Compound; Symmetry; Method; Calculated band gap [eV]
Cs5AuSn4; Cc; DFT-HSE06; 1.35